First-principles data

Calculations on RhRbCs2F6 in R-3, rhombohedral with LDA yield an electron effective mass of 1.68 m_e.

With r²SCAN, we obtain for Mg3PuZr2N6 in C2/m an electron effective mass of 2.40 m_e.

Calculations on CdHgSe2 in Cm, monoclinic with r²SCAN+rVV10 yield an electron effective mass of 0.04 m_e.

With r²SCAN+D3(BJ), we obtain for BiSc2SbSe6 in Cm, monoclinic an electron effective mass of 0.64 m_e.

Calculations on CO2 (carbon dioxide) in P4_2/mnm, tetragonal with r²SCAN+rVV10 yield an electron effective mass of 0.70 m_e.

With LDA, we obtain for PtS2Cl6 in P-1, triclinic (remark: doubtful) an electron effective mass of 0.73 m_e.

Calculations on MnCaRb2F6 in Fm-3m, cubic with r²SCAN+U yield an electron effective mass of 0.50 m_e.

Calculations on MnCdNaCl5 in C2/c, monoclinic with r²SCAN+U+rVV10 yield an electron effective mass of 0.52 m_e.

Calculations on ReFr2Br6 in Fm-3m, cubic with r²SCAN+rVV10 yield an electron effective mass of 2.20 m_e.

With vdW-DF-C09, we obtain for La2BaO4 in Cmcm, orthorhombic (uniaxial strain ε = +0.75% along [100]) an electron effective mass of 0.74 m_e.

Calculations on Tl2MnBr2Cl2 in C2/m with r²SCAN+U+rVV10 yield an electron effective mass of 0.60 m_e.

Calculations on C21H17N in P-1, triclinic with r²SCAN+rVV10 yield an electron effective mass of 8.00 m_e.